Computed values

Au2SnSb (P4/mmm) was studied in r2SCAN, where its volume of the conventional unit cell equals 92.44 Å³ and its number of formula units Z equals 1. Within r2SCAN+rVV10, Pu2BiCs3Te6 (C2/m) is found to have a volume of the unit cell of 979.7 Å³ and a number of formula units Z of 2. Pb2CaSrTeSeS2 (Pm) was studied in PET-OMat-S (machine-learned potential), where its unit cell volume equals 237.6 Å³ and its number of atoms in the cell equals 8. SnAlMo3Nb3 (R3) was studied in r2SCAN, where its unit cell volume (hexagonal axes) equals 405.4 Å³ and its number of atoms in the cell equals 24. SnS (P4/m) was studied in r2SCAN+rVV10, where its cell volume (16 atoms) equals 469.1 Å³ and its volume per atom equals 29.32 Å³. Within r2SCAN+rVV10, BaNH (P4/nmm) is found to have a cell volume V (6 atoms) of 91.92 Å³. TiWZr2Si4 (Pm) was studied in SevenNet-0 (machine-learned potential), where its unit-cell volume (8 atoms) equals 128.8 Å³ and its volume per atom equals 16.10 Å³. CsZn2BO3F2 (P321) was studied in r2SCAN+rVV10, where its unit-cell volume (Z = 1) equals 154.1 Å³. Within HISS, NaCl-type HgPo is found to have a cell volume of 239.9 Å³, a number of atoms in the cell of 8 and a volume per atom of 29.98 Å³. Within LDA, SnPbSi3Ge5 (P1) is found to have a volume of the unit cell (Z = 1) of 232.1 Å³. CdPb2Se2Te (P3m1) was studied in PBEsol, where its unit cell volume equals 167.0 Å³ and its number of atoms in the cell equals 6. Al6Fe6Sc (Immm) was studied in r2SCAN, where its unit cell volume equals 356.7 Å³, its number of atoms in the cell equals 26 and its volume per atom equals 13.72 Å³. Within PET-MAD-S 1.6 (machine-learned potential), VB (Fm-3m) is found to have a volume of the conventional unit cell (8 atoms) of 78.36 Å³. Within PBEsol, Zn3CdBe3Te7 (R3m) is found to have a unit cell volume (hexagonal axes, 42 atoms) of 1100 Å³ and a volume per atom of 26.19 Å³. TiZrBa2O6 (P4mm) was studied in MACE-MPA-0+D3(BJ) (machine-learned potential), where its cell volume V (10 atoms) equals 140.5 Å³ and its volume per atom equals 14.05 Å³. Al3OsLa2 (R-3m) was studied in r2SCAN, where its cell volume (hexagonal axes) equals 373.3 Å³, its number of atoms in the cell equals 18 and its volume per atom equals 20.74 Å³. Within rSCAN, Mg3Bi (Pm-3m) is found to have a conventional cell volume of 96.39 Å³ and a number of atoms in the cell of 4. Ga3B2Sb5 (R3m) was studied in r2SCAN+rVV10, where its unit-cell volume (hexagonal axes, Z = 3) equals 723.0 Å³. Within PBEsol, NiPt2CoFe2 (P4mm) is found to have a unit-cell volume (Z = 1) of 74.88 Å³. Within PBEsol, Li2BrCl (P4/mmm) is found to have a volume of the conventional unit cell of 72.32 Å³ and a number of formula units Z of 1. Hg3CdSTe3 (R3m) was studied in LDA, where its conventional cell volume (hexagonal axes) equals 752.7 Å³ and its number of formula units Z equals 3. Within r2SCAN+rVV10, VCrO4 (Cc) is found to have a cell volume V (Z = 4) of 235.4 Å³. Within r2SCAN, AlAg2BO4 (I-4) is found to have a volume of the conventional unit cell of 173.8 Å³ and a number of formula units Z of 2. Cd2MgSe2Te (P3m1) was studied in HSE06, where its unit-cell volume equals 180.5 Å³ and its number of atoms in the cell equals 6.